AM05 run on RbSe₂Tb [#166] finished: unit cell volume (hexagonal axes, Z = 3) = 363.8 Å³, volume per atom = 30.32 Å³
r2SCAN run on Zn8S6SeTe [R3m] finished: unit cell volume (hexagonal axes, 48 atoms) = 1008 Å³
r2SCAN run on GeS₄SeZr₂ [#160] finished: unit cell volume (hexagonal axes, Z = 3) = 595.7 Å³, volume per atom = 24.82 Å³
r2SCANh run on AgThNTe [P4/nmm] finished: unit cell volume = 177.2 Å³, number of atoms in the cell = 8, volume per atom = 22.15 Å³
r2SCAN+U run on KMnO₄V [#147] finished: unit cell volume = 226.9 Å³, number of formula units Z = 2
r2SCAN run on NbGeAs [P4/nmm] finished: unit cell volume = 102.1 Å³, number of formula units Z = 2, volume per atom = 17.02 Å³
revTPSS run on CsMgBi [P4/nmm] finished: unit cell volume (Z = 2) = 233.3 Å³, volume per atom = 38.88 Å³
r2SCAN run on AlCoTa₄ [#124] finished: unit cell volume = 196.2 Å³, number of atoms in the cell = 12
r2SCAN+rVV10 run on BO₃Y [#167] finished: unit cell volume (hexagonal axes, 30 atoms) = 353.4 Å³
r2SCAN+rVV10 run on CeK₄S₈U₃ [#166] finished: unit cell volume (hexagonal axes) = 1302 Å³, number of formula units Z = 3, volume per atom = 27.13 Å³
r2SCAN run on beta-Cu₃O₈V₂ finished: unit cell volume = 298.5 Å³, number of atoms in the cell = 26
PBEsol run on As₃MoPTa₃ [#8] finished: unit cell volume = 260.8 Å³, number of atoms in the cell = 16, volume per atom = 16.30 Å³
rVV10 run on tetragonal BaO₃Ti [#99] finished: unit cell volume (5 atoms) = 66.70 Å³, volume per atom = 13.34 Å³
LDA run on Pt3Ag2 [C2/m] finished: unit cell volume = 151.9 Å³, number of atoms in the cell = 10, volume per atom = 15.19 Å³
RPBE run on rock salt NiO (remark: not the ground state; doubtful) finished: unit cell volume = 77.85 Å³, number of formula units Z = 4
PBE run on B2 AgBr finished: unit cell volume = 46.31 Å³, number of formula units Z = 1, volume per atom = 23.16 Å³